DFT results

r2SCAN predicts that rhombohedral TmAg₃Cl₆ in R-3 has a cell volume (hexagonal axes, 30 atoms) of 742.8 Å³ and a volume per atom of 24.76 Å³.
r2SCAN+rVV10 gives orthorhombic CsNdCdTe₃ in Cmcm a conventional cell volume of 919.9 Å³ and a number of formula units Z of 4.
MACE-MPA-0 (machine-learned potential) gives tetragonal VMoTaO₆ in P4₂nm (remark: not the ground state) a cell volume (18 atoms) of 211.1 Å³.
PBE predicts that cubic NaBa in Pm-3m has a volume of the conventional unit cell of 103.3 Å³ and a number of formula units Z of 1.
r2SCAN+D3(BJ)-ATM predicts that monoclinic Ag₂ZnSi₂ in C2/m has a unit-cell volume (Z = 2) of 176.9 Å³ and a volume per atom of 17.69 Å³.
r2SCAN gives LiYb2Cl5 in C2/c a cell volume V (Z = 4) of 697.0 Å³.
r2SCAN predicts that Ag3NbSe2Te2 in Cmm2 has a conventional cell volume of 502.0 Å³ and a number of formula units Z of 2.
r2SCAN predicts that rhombohedral Y₈C₃OS₃ in R-3m has a unit-cell volume (hexagonal axes, Z = 3) of 876.1 Å³ and a volume per atom of 19.47 Å³.
HISS+SOC predicts that tetragonal ScZr₄TiSi₄ in P4/m has a unit-cell volume of 180.1 Å³ and a number of atoms in the cell of 10.
PET-OMat-S (machine-learned potential) predicts that rhombohedral ZnGePAs in R3m has a cell volume (hexagonal axes, 12 atoms) of 267.5 Å³.
r2SCAN predicts that Eu2Os3B5 in C2 has a volume of the unit cell (Z = 2) of 285.2 Å³.
vdW-DF3-opt1 gives trigonal LiHgBiF₆ in P3 a cell volume V of 109.7 Å³ and a number of formula units Z of 1.
SCAN+rVV10 gives trigonal Al₆PAs₂Sb₃ in P3m1 a cell volume V (Z = 1) of 305.2 Å³.
PBEsol gives cubic zirconium nitride a volume of the unit cell of 94.48 Å³ and a number of atoms in the cell of 8.
r2SCAN+U gives MgInCrO4 in P4122 a unit cell volume of 323.1 Å³, a number of formula units Z of 4 and a volume per atom of 11.54 Å³.
r2SCAN predicts that CdBe4Te5 in I-4 has a conventional cell volume of 495.2 Å³, a number of atoms in the cell of 20 and a volume per atom of 24.76 Å³.